First-principles data

NiPtCo$_2$ (I4/mmm) was studied in DFT (PBEsol), where its lowest ω$_{opt}$(Γ) (< 0 if imaginary) equals 161.7 cm⁻¹. Within DFT (r2SCAN), ordered MgIn$_{0.5}$Ga$_{4.5}$ (P4/mmm) is found to have a number of electrons in occupied 4p states per Ga atom of 2.0 and a barycentre of the filled part of the Ga 4p band referenced to the Fermi energy of -3.97 eV. Al$_3$Mo$_2$Nb$_4$C$_3$ (C2/c) was studied in DFT (r2SCAN), where its mean atomic volume equals 14.1 Å3/atom. Mo$_2$Sr$_2$O$_5$N (Pmmm) was studied in r2SCAN+U, where its C$_{44}$ equals 79.3 GPa, its C$_{55}$ equals 85.6 GPa and its C$_{66}$ equals 85.0 GPa. Within HSE06 + spin-orbit coupling, negative charge carriers (e⁻) in C$_{14}$H$_8$Ag$_2$N$_8$ (P$\bar{1}$) is found to have a thermopower at 300 K for a doping level of 1e+18 cm⁻³ of -551 uV/K, a thermopower at 300 K for a doping level of 1e+19 cm⁻³ of -354 uV/K, a thermopower at 300 K for a doping level of 1e+20 cm⁻³ of -170 uV/K and a thermopower at 300 K for a doping level of 1e+21 cm⁻³ of -48 uV/K. Within r2SCAN+rVV10, Tl$_2$NaK$_3$Cl$_6$ (C2/m) is found to have a mean atomic volume of 29.6 Å3/atom. Within r2SCAN+rVV10, the cubic CoSi$_2$(110)/orthorhombic GdAlO$_3$(001) interface is found to have a shortest film–substrate distance of 1.75 Å and an interfacial dipole of 1.72 eV. BiY$_2$C$_2$ (I4/mmm) was studied in hybrid DFT (HSE06), where its enthalpy of formation equals 0.32 eV/atom. BiSc$_4$S$_2$ (Cmcm) was studied in DFT (r2SCAN), where its R at λ = 450 nm equals 32 %, its R at λ = 550 nm equals 41 %, its R at λ = 633 nm equals 48 % and its R at λ = 650 nm equals 48 %. Sn4TeS3 (Pm) was studied in r2SCAN and r2SCAN+rVV10 (remark: signs depend on the cell's orientation), where its linear electro-optic coefficient r$_{53}$ equals 1.32 pm/V, its linear electro-optic coefficient r$_{31}$ equals -0.40 pm/V, its linear electro-optic coefficient r$_{51}$ equals -0.30 pm/V and its linear electro-optic coefficient r$_{42}$ equals -0.12 pm/V. Within DFT (PBEsol), Ga$_2$Zn$_2$Pt$_2$Ag (R$\bar{3}$m) is found to have a lowest ω$_{opt}$(Γ) (< 0 if imaginary) of 56.63 cm⁻¹, a basal-plane resistivity due to electron-phonon scattering at 300 K of 8.391 uOhm cm, a ρ$_{ph}$(300 K) along c of 39.51 uOhm cm, an electron-phonon coupling strength λ of 0.391 and an electronic mean free path ℓ at 300 K of 11.95 nm. Zr2SnS2Se4 (P3m1) was studied in DFT (r2SCAN), where its harmonic average of the effective mass of holes over crystal directions equals 0.302 m0.